Simulation summary

Within r²SCAN+rVV10, rhombohedral Bi$_2$Se$_3$ is found to have a Bi-s weight at the VB edge of 10 %.